Calculated properties

formula & symmetry & theory & remark & result \\
\hline
O-terminated diamond (110) with a PdH overlayer & - & DFT-r2SCAN & - & interface energy 0.02 J/m² \\
Ga$_{2}$Te$_{5}$ & Cmc2$_{1}$ & r2SCAN with spin–orbit coupling & The undoped crystal's own electrons and holes change the coefficient by 10 μV/K or more up to 10¹⁹ per cm³ at 900 K, and the second set's often at heavier doping and lower temperature too. Those values hang on the gap, and on giving electrons and holes the same relaxation time. r2SCAN usually makes a gap too narrow & undoped Seebeck coefficient (a, 600 K) -315 μV/K; undoped Seebeck coefficient (a, 900 K) -222 μV/K; undoped Seebeck coefficient (b, 600 K) 229 μV/K; undoped Seebeck coefficient (b, 900 K) 156 μV/K; undoped Seebeck coefficient (c, 900 K) 145 μV/K \\